Formula  Symmetry  System  Theory  Remark  Result
AsGe$_{2}$Ru$_{3}$Sc$_{3}$  P-62m, hexagonal  -  r²SCAN  -  shear modulus 93.8 GPa; Young's modulus 236 GPa; Poisson ratio 0.26; density 7.50 g/cm³; hydrostatic bulk modulus 162 GPa; universal anisotropy index 0.13
La4Ir6O19  I23  wavelength: 633, thickness: 10  PBEsol  -  yellowness b* -14; chroma C* 14; share of sunlight that a flat surface absorbs 73 %; transmittance of daylight through a film 10 nm thick 86 %; width of the hyperbolic range of photon energy 0.00 eV; contrast of the reflectance between polarisations at 633 nm 0 points
AlAu$_{2}$Hf$_{3}$  Fd-3m, cubic  -  r²SCAN  -  states at Fermi level with spin-orbit coupling 0.62 per eV per atom
Mn$_{6}$TiV$_{5}$  Cmmm, orthorhombic  -  r2SCAN + SOC  -  magnetic anisotropy constant 0.033 MJ/m³; magnetic anisotropy energy 0.0030 meV per magnetic atom; spin magnetisation 0.15 T
AgGaMg$_{2}$  P4/mmm, tetragonal  -  r²SCAN  -  states at the Fermi level per eV per atom of its element (Ag 4d) 0.032; states at the Fermi level per eV per atom of its element (Ga 4s) 0.11; states at the Fermi level per eV per atom of its element (Ga 4p) 0.47
ordered K$_{0.2}$Na$_{0.8}$I  Immm, orthorhombic  -  r2SCAN+rVV10  -  energy of formation -1.50 eV per atom
BiC$_{2}$O$_{6}$Sb  R3m, rhombohedral  -  optPBE-vdW  -  volume 13.8 Å³ per atom
AuHfMn  I4mm, tetragonal  -  PET-OMat-S (machine-learned potential)  not the ground state  volume 17.4 Å³ per atom